DFT results

* I4/mcm Co2B(101) on I4/mmm In(001): r²SCAN+rVV10 work of separation 2.52 J/m², shortest distance across 2.41 Å, contact potential 0.44 eV
* Ca3BiP (C2/c): r²SCAN+rVV10 formation energy -1.20 eV per atom
* Ba2Pd4In5 (Fmmm): DFT-r2SCAN electrons per atom (filled shells, In 5p) 2.2, band centre from the Fermi level (filled shells, In 5p) -2.70 eV
* zinc-blende GeSi (F-43m), B on Si's site, in the growth that favours it most: r²SCAN with HSE06 band edges formation energy with Fermi level in mid gap 0.81 eV
* MgCdSi2As4 (I-4, tetragonal), Fe_Mg defect: r²SCAN with HSE06 band edges emission width at 300 K (hole capture at charge -1) 0.19 eV
* CaMg3O4 (Cmmm), at 300 K: DFT-r2SCAN frequency below which heat is carried (50%) 143 cm-1, frequency below which heat is carried (90%) 359 cm-1
* MgZnSeS (P3m1, trigonal): DFT-HSE06 theoretical band gap 3.13 eV
* Pd4SiAs (Pnma, orthorhombic): DFT-r2SCAN states at the Fermi level 0.36 per eV per atom
* Ag2GaCrF8 (Cmmm, orthorhombic): r²SCAN+U field gradient Vzz (Cr) -6.70 ×10²¹ V/m², field gradient's asymmetry (Cr) 0.37, quadrupole coupling size (Cr) 24.3 MHz, highest NQR line (Cr) 12.4 MHz
* ilmenite-type TlSbO3: r²SCAN+rVV10 highest phonon frequency 666 cm-1, highest longitudinal phonon frequency at gamma 663 cm-1, mean phonon frequency 329 cm-1, Debye temperature of the mean phonon frequency 631 K, widest phonon gap 115 cm-1, zero point energy 61.2 meV/atom
* P63/mmc WS2(0001) on Fd-3m MgAl2O4(111): r²SCAN+rVV10 work of separation 0.788 J/m², shortest distance across 2.32 Å, interface dipole 0.683 eV
* YCo2B2 (I4/mmm, tetragonal): DFT-r2SCAN resistivity times mean free path, ρλ (along c) 10.06 10⁻¹⁶ Ω m²